First-principles data

## BaPdAl3 (space group I4mm)
r2SCAN results
density of states at the Fermi energy: 0.45 per eV per atom

## calcium ruthenium oxide Ca₆RuO₈ (space group Fm3̄m)
r2SCAN results
one-dimensional r.m.s. amplitude of vibration of calcium atoms at 0 K: 0.045 angstrom
one-dimensional r.m.s. amplitude of vibration of ruthenium atoms at 0 K: 0.031 angstrom
one-dimensional r.m.s. amplitude of vibration of oxygen atoms at 0 K: 0.055 angstrom

## GaIn₅AsPSb₄ (space group Cm), +1% [100] uniaxial strain, lateral dimensions fixed
r2SCAN results
lowest zone-center optical phonon frequency (negative if imaginary): 35.01 1/cm

## Ca3Mg7Rh4 (space group C2/m)
r2SCAN results
4d orbital population per Rh atom (occupied states): 9.1
occupied Rh 4d band center relative to the Fermi level: -1.82 eV

## strontium magnesium iron oxide Sr₄MgFe₃O₁₂ (space group Im3̄m), (110) slab, terminated by half a layer of O over 2 O and Sr₂Fe₂O₂
r2SCAN results
electron work function: 6.52 eV

## dipotassium peroxide (space group Cmce)
WC results
E_form: -1.30 eV/atom
measured: formation enthalpy -494.1 kJ/mol for K2O2 (298.15 K)

## C₂H₈I₃N (space group Pccn)
r2SCAN+rVV10 results
C-site Vzz: 4.20 ×10²¹ V/m²
EFG asymmetry (C): 0.01
N-site Vzz: 1.34 ×10²¹ V/m²
EFG asymmetry (N): 0.84
modulus of the nitrogen nuclear quadrupole coupling e²Qq/h: 0.662 MHz
highest ν_NQR(N): 0.636 MHz

## Fe₄O₃F₅ (space group Pc)
HSE06 results
calculated VBM–CBM gap: 1.59 eV

## InZnON (space group Pmc2₁)
r2SCAN results
calculated minimum direct band gap: 0.49 eV

## La₂Mg₄IrCu intermetallic (space group Amm2)
r2SCAN results
abs. cross section per particle volume (small sphere in water, 400–700 nm): 18 μm²/μm³
abs. cross section per particle volume (small sphere in water, 700–1350 nm): 5.3 μm²/μm³

## ordered Mg₀.₂Zn₀.₈ (space group I4/m), at the lattice parameters of MgAl₄
BLYP results
DOS within ~0.2 eV of EF: 0.385 states/eV per atom

## TiPoO₄ (space group P2/c)
r2SCANh results
calculated VBM–CBM gap: 3.29 eV

## Sr₈IrAu₂ intermetallic (space group C2/m)
r2SCAN+rVV10 results
Sr 4d PDOS at EF (states/eV/Sr atom): 0.62
Ir 5d PDOS at EF (states/eV/Ir atom): 0.13
Au 5d PDOS at EF (states/eV/Au atom): 0.027

## Zr₃Pt₃Zn₂Al intermetallic (space group Amm2)
r2SCAN results
density of states at the Fermi energy: 0.54 per eV per atom

## Na6MnO4 (space group P63mc), (10-10) surface, ending in Na over 2 Na, from the bulk band edges
r2SCAN+U results
E_vac − E_CBM: 0.85 eV

## Ba2CuAu3Sb4 (space group P-4m2)
r2SCAN+rVV10 results
Ba-site Vzz: 2.28 ×10²¹ V/m²
EFG asymmetry (Ba): 0.29
modulus of the barium nuclear quadrupole coupling e²Qq/h: 13.0 MHz
highest ν_NQR(Ba): 6.60 MHz
Cu-site Vzz: -0.70 ×10²¹ V/m²
EFG asymmetry (Cu): 0.00

## cesium neodymium oxide CsNdO₂ (space group P6₃/mmc)
r2SCAN results
Pugh ratio (K/G): 2.08
longitudinal acoustic velocity: 4.45 km/s
transverse acoustic velocity: 2.41 km/s
average sound velocity: 2.69 km/s
T_Debye: 293 K
κL,min: 0.69 W/mK

## calcium silicide Ca₃Si₄ (space group Immm)
r2SCAN results
ε2^inter(0.5 eV): 20
ε2^inter(0.75 eV): 23
ε2^inter(1 eV): 23
ε2^inter(1.25 eV): 12
ε2^inter(1.5 eV): 8.3
ε2^inter(2 eV): 4.8

## Y₂CS (space group R3̄m), neutral vacant yttrium site, 28-atom simulation cell, with respect to the elemental phases
HSE06 results
remark: doubtful: it includes the strain energy of another functional's geometry
energy of formation: 8.23 eV

## Mg3NiIr2In3 (space group P-62m)
r2SCAN results
unscreened Drude plasma energy: 4.73 eV
lowest unscreened intraband plasma energy over electric-field directions: 3.68 eV
lowest plasmon energy ħω_pl: 14.30 eV
Q_LSP (−ε′/ε″) at 633 nm: 0.53
fraction of incident sunlight absorbed by an opaque specimen: 35 %
T_vis of a 10 nm film: 32 %

## Ce6SbS12 (space group R-3)
r2SCAN+rVV10 results
E_form: -1.95 eV/atom

## Y₂MgRh₂ intermetallic (space group Immm)
r2SCAN results
Y 4d PDOS at EF (states/eV/Y atom): 0.59
Rh 4d PDOS at EF (states/eV/Rh atom): 0.30

## manganese nickel germanide Mn₂Ni₃Ge (space group R3̄m)
r2SCAN results
mean Mn Bader volume: 11.9 Å³
mean Ni Bader volume: 12.4 Å³
mean Ge Bader volume: 14.1 Å³

## Re₃Cs₃S₄I₄ (space group Fm3̄m)
r2SCAN+rVV10 results
mean Cs Bader volume: 38.9 Å³
mean Re Bader volume: 13.6 Å³
mean S Bader volume: 25.3 Å³
mean I Bader volume: 55.2 Å³

## Hg2Ni2OF6 (space group Fd-3m)
r2SCAN+U results
2p orbital population per F atom (occupied states): 5.7
F 2p-band center vs. VBM (occupied states): -3.67 eV

## C₂₄H₃₂N₂O₄ (space group P1̄)
HSE06 results
calculated VBM–CBM gap: 1.81 eV

## Imma Ca3GeO(121) on Fd-3m Si(110)
r2SCAN+rVV10 results
separation work: 1.63 J/m2
shortest film–substrate distance: 2.56 angstrom
potential step due to the interface dipole: -2.83 eV

## C6H7IO3 (space group P1)
r2SCAN results
calculated lowest direct bandgap: 4.356 eV

## AuAl (space group I4/mcm), Ni substituting for Al, 1 in 16
PET-OMat-S (machine-learned potential) results
substitutional energy: 1.17 eV

## DyH3 (space group P-3c1), holes
HSE06 results
thermoelectric power (TEP) at 300 K with doping of 1e+18 per cubic centimetre: 346 μV K⁻¹
thermoelectric power (TEP) at 300 K with doping of 1e+19 per cubic centimetre: 167 μV K⁻¹
thermoelectric power (TEP) at 300 K with doping of 1e+20 per cubic centimetre: 46 μV K⁻¹

## ordered Ge₀.₃₁₂₅Si₀.₆₈₇₅ (space group P1)
r2SCAN results
remark: signs depend on the cell's orientation
piezoelectric matrix element e11 (stress-charge form): 0.00 C/m²
piezoelectric matrix element e12 (stress-charge form): 0.00 C/m²
piezoelectric matrix element e13 (stress-charge form): 0.00 C/m²
piezoelectric matrix element e14 (stress-charge form): 0.00 C/m²
piezoelectric matrix element e15 (stress-charge form): 0.00 C/m²
piezoelectric matrix element e16 (stress-charge form): 0.00 C/m²

## KFrAt₂ (space group R3̄m)
r2SCAN+rVV10 shifted to the HSE06 gap results
static refractive index n(0): 1.81
ε_inf: 3.29
index of refraction at 589 nm: 1.87
optical birefringence (λ → ∞): 0.012
Δn(589 nm): 0.016
Abbe number Vd: 20